Simulation summary

## Mg2Si (Pnma)
r²SCAN results
density of states at the Fermi level: 0.12 per eV per atom

## Lu5Ge3 (P6_3/mcm)
r²SCAN+D4 results
atomic volume: 22.6 Å^3/atom

## UH2Cl2 (R-3m)
r²SCAN+rVV10 results
average Bader volume of U: 17.2 Å3
average Bader volume of H: 5.0 Å3
average Bader volume of Cl: 26.7 Å3

## wolframite-type GaTaO4 (P2/c), point defect V_O^{×}, 4g site at (0.27, 0.39, 0.42), under O-rich conditions
r²SCAN results
E_f (unrelaxed): 6.25 eV
total magnetic moment change ΔM: 0.0 μB

## Ca3Cu3Ga (C2/m)
r²SCAN results
nearest-neighbour Cu–Cu distance: 2.42 Å
shortest Cu–Ga bond length: 2.49 Å
shortest Ca–Cu bond length: 2.99 Å

## NaH2PO4·2H2O (P2_12_12_1)
r²SCAN results
remark: signs depend on the cell's orientation
piezoelectric coefficient d14: -1.0 pC/N
piezoelectric coefficient d25: -3.2 pC/N
piezoelectric coefficient d36: -3.2 pC/N

## Ce2Te4O11 (C2/c)
r²SCAN+U results
bulk modulus B: 50 GPa

## Ta9O21(AsO4) (I-4)
r²SCAN results
mean Bader charge on tantalum atoms: 3.06 e
mean Bader charge on arsenic atoms: 2.92 e
mean Bader charge on oxygen atoms: -1.22 e

## orthorhombic LaGaO3 (Pnma)
r²SCAN results
La rms displacement from equilibrium along a, ⟨u_a²⟩^(1/2), at 298 K: 0.073 Å
rms displacement of La along the b axis at 298 K: 0.069 Å
u_rms,∥c(La, 298 K): 0.069 Å
Ga rms displacement from equilibrium along a, ⟨u_a²⟩^(1/2), at 298 K: 0.058 Å
rms displacement of Ga along the b axis at 298 K: 0.059 Å
u_rms,∥c(Ga, 298 K): 0.058 Å

## Sc8RuPd5Cu2 (P4/nmm)
r²SCAN results
calculated density: 6.63 g/cm^3
formation energy ΔE_cp relative to the most competing phases: 22 meV per atom
cohesive energy per atom: 4.89 eV atom⁻¹
DOS(E_F): 0.61 per eV per atom

## La4SiSbN (Cmcm)
r²SCAN+rVV10 results
net magnetic moment μ: 0.18 μB/atom

## Cs3AuGe4 (Pmmn)
r²SCAN results
electron effective mass m*: 0.69 m_e

## SnGe4S5 (Immm)
PBEsol results
atomic volume: 19.9 Å^3/atom

## C12H16Cl4N2Pd (C2/m)
r²SCAN+rVV10 results
nitrogen electric field gradient (V_zz): 1.93 ×10²¹ V/m²
EFG asymmetry parameter η at the N site: 0.61
magnitude of the N quadrupole coupling constant: 0.954 MHz
highest NQR transition frequency for N: 0.860 MHz
chlorine electric field gradient (V_zz): 17.8 ×10²¹ V/m²
EFG asymmetry parameter η at the Cl site: 0.08

## Cd3SSe2 (Cmc2_1)
PET-OMat-S+D3(BJ) (machine-learned potential) results
average κ_L at room temperature: 5.368 W m⁻¹ K⁻¹
direction-averaged lattice contribution to the thermal conductivity at room temperature with every element isotopically pure: 5.521 W m⁻¹ K⁻¹

## triclinic Ag2Mo2O7, point defect Mg_Ag (5-fold site), substitution level 1/8
LDA results
remark: doubtful: it includes the strain energy of another functional's geometry
substitutional energy: -4.26 eV

## trigonal Ta2C(0001)/tetragonal ZnSnP2(101)
r²SCAN+rVV10 results
shortest interatomic distance across the interface: 2.47 Å
interfacial dipole energy: 0.18 eV

## AuSeO3 (P-1), CB electrons
r²SCAN with spin–orbit coupling results
remark: The undoped crystal's own electrons and holes change the coefficient by 10 μV/K or more up to 10¹⁸ per cm³ at 900 K, and the second set's often at heavier doping and lower temperature too. Those values hang on the gap, and on giving electrons and holes the same relaxation time. r2SCAN usually makes a gap too narrow. HSE06 gives these bands a gap of 2.17 eV
maximum S²σ/τ at room temperature: 12 ×10¹⁰ W/(m K² s)
maximum S²σ/τ at 600 K: 17 ×10¹⁰ W/(m K² s)
maximum S²σ/τ at 900 K: 15 ×10¹⁰ W/(m K² s)

## SrZn2O3 (Immm), point defect Cl_O, 2c position, (x, y, z) = (0.5, 0.5, 0), growth chemical potentials minimizing the defect's E_form
r²SCAN with HSE06 band edges results
remark: further charges may be stable
defect formation energy with E_F halfway between the VBM and CBM: 1.33 eV

## CuAg2Au (I4/mmm)
r²SCAN results
volume-normalized absorption cross section of a small nanosphere in water (400–700 nm): 35 μm²/μm³
volume-normalized absorption cross section of a small nanosphere in water (700–1350 nm): 0.76 μm²/μm³

## Fe4Ni5 (I4/mmm), (100) surface, 7.5 Å film
HSE06 results
vacuum work function: 4.16 eV

## BiScSeTe2 (R-3m)
rVV10 results
min. optical phonon freq. at Γ (imag. as negative): 16.19 cm⁻¹

## LaAgAs (P6_3/mmc)
r²SCAN results
imaginary part of the interband dielectric function at 3 eV: 12
imaginary part of the interband dielectric function at 5 eV: 9.6

## Li2Ce2O2TeSe (P4mm)
r²SCAN results
calculated band gap: 0.55 eV